DFT results

Compound & Symmetry & Functional & Result \\
\hline
Cd1 In1 P1 Se1 & R3m, No. 160 & PET-MAD-S 1.6 (machine-learned potential) & volume of the conventional unit cell (hexagonal axes, Z = 3) 325.6 Å³; volume per atom 27.13 Å³ \\
Ga1 Zr2 & I4/mcm, No. 140 & PBEsol & volume of the conventional unit cell 236.5 Å³; number of formula units Z 4; volume per atom 19.71 Å³ \\
Cs2Ca2AsSb & P4mm & r²SCAN & volume of the conventional unit cell 243.3 Å³; number of atoms in the cell 6 \\
Ca1 Pt5 & P6/mmm, No. 191 & r²SCAN & volume of the conventional unit cell 109.1 Å³; number of atoms in the cell 6 \\